Computed values

r2SCAN+U run on ScTaVO6 (P4_2nm) finished: energy above hull = 50 meV/atom, density = 6.17 g/cm³, formation energy with spin-orbit coupling = -3.157 eV/atom
r2SCAN+U run on tavorite iron fluorosulfate (C2/c) finished: net magnetic moment = 0.00 μB/atom
HSE06 hybrid DFT run on TiNbGeC (P6_3mc) finished: volume = 13.6 Å³/atom
HSE06 with spin–orbit coupling run on molybdic oxide (MoO3) (P4/nmm), hole transport finished: highest power factor over relaxation time (300 K) = 15 ×10¹⁰ W/(m K² s), highest power factor over relaxation time (600 K) = 29 ×10¹⁰ W/(m K² s), highest power factor over relaxation time (900 K) = 42 ×10¹⁰ W/(m K² s)
r2SCAN meta-GGA run on defect chalcopyrite cadmium indium telluride finished: electronic permittivity by r2SCAN = 8.45
r2SCAN meta-GGA run on Cd2AlIn3S8 (R-3m) (remark: doubtful) finished: hole mass (harmonic mean over directions) = 1.238 m_e
r2SCAN and HSE06 run on Gd2Ti2O7 (C2/m) finished: static dielectric constant = 13.9
r2SCAN meta-GGA run on β-Si3N4 (P63/m), Al on Si's site next to C on N's site finished: binding energy (positive if they attract) (Al_Si(0) + C_N(+1) → Al_Si–C_N(+1)) = -0.11 eV, binding energy (positive if they attract) (Al_Si(-1) + C_N(+1) → Al_Si–C_N(0)) = 0.35 eV, binding energy (positive if they attract) (Al_Si(-1) + C_N(0) → Al_Si–C_N(-1)) = -0.47 eV, binding energy (positive if they attract) (Al_Si(-1) + C_N(-1) → Al_Si–C_N(-2)) = -1.37 eV
r2SCAN meta-GGA run on Cu13MoSi3S16 (P-43n) finished: mean Bader charge (Cu) = 0.57 e, mean Bader charge (Mo) = 1.30 e, mean Bader charge (Si) = 2.62 e, mean Bader charge (S) = -1.03 e
r2SCAN meta-GGA run on Mg8RhBi2 (C2/m) finished: colour CIELAB (L*) = 80, colour CIELAB (a*) = 1, colour CIELAB (b*) = -1, colour CIELAB (C*) = 1
r2SCAN+rVV10 run on Ba2OTe (P4/nmm) finished: density = 5.48 g/cm³, energy above competing phases = -47 meV/atom, cohesive energy = 4.97 eV/atom
revTPSS run on La5Si3 (I4/mcm) finished: formation energy = -0.68 eV/atom
HSE06 hybrid DFT run on MgCdScN (P2/m), 3 + 3 superlattice finished: volume = 18.1 Å³/atom
r2SCAN meta-GGA run on TaV4W5 (P4/mmm) finished: interband ε2 (3 eV) = 20, interband ε2 (5 eV) = 22
r2SCAN meta-GGA run on LaRhN3 (Cmmm) finished: absorption of a small sphere in water (400 to 700 nm) = 17 μm²/μm³, absorption of a small sphere in water (700 to 1350 nm) = 7.4 μm²/μm³
r2SCAN meta-GGA run on ScPt2Au (P4/mmm) finished: elastic constant (C11) = 279 GPa, elastic constant (C12) = 152 GPa, elastic constant (C13) = 153 GPa, elastic constant (C33) = 295 GPa, elastic constant (C44) = 95.3 GPa, elastic constant (C66) = 104 GPa
r2SCAN+rVV10 run on Ba2Zn2Sb3 (C2/m) finished: bulk over shear modulus = 1.60, longitudinal sound speed = 3.61 km/s, transverse sound speed = 2.11 km/s, mean sound speed = 2.34 km/s, Debye temperature = 221 K, minimum lattice thermal conductivity = 0.44 W/(m K)
r2SCAN meta-GGA run on Co3NiP4 (Pm) finished: resistivity times mean free path along worst axis = 22.2 ×10⁻¹⁶ Ω m²
r2SCAN with HSE06 band edges run on strontium pyrovanadate (Sr2V2O7) (C2/m), Cl substituting for O, 2c site at fractional coordinates (0, 0, 0.5), growth optimized for forming this defect (remark: further charges may be stable) finished: formation energy with Fermi level at valence band top (charge +1) = -0.78 eV, formation energy with Fermi level at valence band top (charge 0) = 2.83 eV
r2SCAN meta-GGA run on NpB12H12 (P1) finished: sizes of spin moments (with spin-orbit coupling, Np) = 3.77 μB, net spin moment (with spin-orbit coupling) = 4.89 μB per formula unit
r2SCAN+rVV10 run on GaSnTaS5 (P1) finished: density = 4.82 g/cm³, energy above competing phases = 68 meV/atom, cohesive energy = 4.59 eV/atom, states at Fermi level = 0.16 per eV per atom
r2SCAN meta-GGA run on ordered Mg0.8Zn0.2Ga (P4/mmm) finished: mean Bader charge (Mg) = 1.55 e, mean Bader charge (Zn) = -0.15 e, mean Bader charge (Ga) = -1.21 e
r2SCAN meta-GGA run on La2Ir3PdAs4 (P-4m2) finished: density = 11 g/cm³
r2SCAN meta-GGA run on FePt6In (P4/mmm) finished: field gradient Vzz (Fe) = 0.56 ×10²¹ V/m², field gradient Vzz (In) = 1.91 ×10²¹ V/m², field gradient's asymmetry (In) = 0.13, quadrupole coupling size (In) = 35.7 MHz, highest NQR line (In) = 5.95 MHz